At the r2SCAN meta-GGA level, Nb5Rh intermetallic (P2/m) shows a conventional cell volume of 103.1 Å³ and a number of atoms in the cell of 6. At the DFT (PBE) level, Ga2 S2 Te1 (I41md) shows a volume of the conventional unit cell (Z = 4) of 540.4 Å³. According to r2SCAN meta-GGA, Ba2 O6 Sb1 Tl1 (R-3) has a cell volume (hexagonal axes) of 448.3 Å³, a number of atoms in the cell of 30 and a volume per atom of 14.94 Å³. According to PET-OMat-S (machine-learned potential), PdSnSb (F-43m) has a unit cell volume (Z = 4) of 286.2 Å³. At the DFT (PBEsol) level, silver strontium arsenide (Ag4SrAs2) (R-3m) shows a volume of the conventional unit cell (hexagonal axes) of 422.2 Å³ and a number of formula units Z of 3. At the r2SCAN meta-GGA level, magnesium zinc oxide (Mg4ZnO5) (Cmmm) shows a cell volume (40 atoms) of 373.6 Å³. According to r2SCAN meta-GGA, LaIrSn (P-62m) has a cell volume V (9 atoms) of 207.5 Å³. At the CHGNet 0.3.0+D3(BJ) (machine-learned potential) level, magnesium tin oxide (MgSn5O6) (P4mm) shows a volume of the unit cell of 199.9 Å³, a number of formula units Z of 1 and a volume per atom of 16.66 Å³. At the r2SCAN meta-GGA level, CrCo intermetallic (Cm) shows a unit-cell volume of 140.4 Å³ and a number of atoms in the cell of 12. According to DFT (PBEsol), Pb2SO5 (C2/m) has a unit cell volume (Z = 4) of 496.0 Å³ and a volume per atom of 15.50 Å³. According to DFT (PBEsol), cubic cadmium fluoride has a unit-cell volume (Z = 4) of 156.9 Å³. At the PET-OMAD-S (machine-learned potential) level, MoSTe (F-43m) shows a conventional cell volume (Z = 16) of 1047 Å³. At the MACE-MPA-0 (machine-learned potential) level, cristobalite-type AlPO4 (I-4) shows a unit cell volume (Z = 2) of 196.6 Å³. According to DFT (PBEsol), ScTiRuCo intermetallic (P4mm) has a volume of the unit cell of 57.27 Å³, a number of atoms in the cell of 4 and a volume per atom of 14.32 Å³. At the r2SCAN meta-GGA level, Si1 Sn1 (Imm2) shows a conventional cell volume of 228.7 Å³, a number of formula units Z of 4 and a volume per atom of 28.59 Å³. At the DFT (PBEsol) level, zirconium tungsten germanide (ZrW3Ge2) (I4mm) shows a cell volume (Z = 2) of 201.9 Å³.